compound  symmetry  method  result
CsKRhCl6 (cesium potassium rhodium chloride)  P312  HSE06  magnitude of the largest Rh magnetic moment within atomic spheres 0.68 μB
NiSnTaO6 (nickel tin tantalum oxide)  P42nm  HSE06  magnitude of the largest Ni magnetic moment within atomic spheres 0.96 μB
BiP4O12  C2/c  HSE06  magnitude of the largest Bi magnetic moment within atomic spheres 0.15 μB
AgTi4Te8 (silver titanium telluride)  F-43m  HSE06  magnitude of the largest Ti magnetic moment within atomic spheres 0.73 μB
K2MoCl2F4  C2/m  HSE06  magnitude of the largest Mo magnetic moment within atomic spheres 1.05 μB
Rb4V3F10 (rubidium vanadium fluoride)  I4/mmm  HSE06  magnitude of the largest V magnetic moment within atomic spheres 2.29 μB
Mg2PtIrO8 (magnesium platinum iridium oxide)  Cmmm  HSE06  magnitude of the largest O magnetic moment within atomic spheres 0.33 μB; magnitude of the largest Pt magnetic moment within atomic spheres 0.16 μB
TlUCl4 (thallium uranium chloride)  C2/c  HSE06  magnitude of the largest U magnetic moment within atomic spheres 2.59 μB
Ba2CrSbO6  Fm-3m  HSE06  magnitude of the largest Cr magnetic moment within atomic spheres 2.49 μB
Ca6CrN5  P63/mcm  HSE06  magnitude of the largest Cr magnetic moment within atomic spheres 0.84 μB
TiWO4 (titanium tungsten oxide)  Cmmm  HSE06  magnitude of the largest W magnetic moment within atomic spheres 0.79 μB
Tl2AuBr4 (thallium gold bromide)  P4/mmm  HSE06  magnitude of the largest Au magnetic moment within atomic spheres 0.37 μB; magnitude of the largest Br magnetic moment within atomic spheres 0.10 μB
RbOsSbO6  Imma  HSE06  magnitude of the largest Os magnetic moment within atomic spheres 0.83 μB
CaMnGeO4  Pnma  HSE06  magnitude of the largest Mn magnetic moment within atomic spheres 4.29 μB
Na2ZnRh2O6 (sodium zinc rhodium oxide)  C2/m  HSE06  magnitude of the largest Rh magnetic moment within atomic spheres 0.57 μB
MoP2O7  P21/c  HSE06  magnitude of the largest Mo magnetic moment within atomic spheres 1.11 μB